Calculated properties

* AgCr3O8 (C2/m, #12): HSE06 net moment 0.00 μB/formula unit
* KNa2Th2Mg4P4N2Cl (I4/mmm, #139): r2SCAN+rVV10 net moment 0.00 μB/formula unit